Simulation summary

With r2SCAN meta-GGA, we obtain for AgCu2O2(SO4)2 (space group C2/m, #12) a density of 4.29 g/cm³.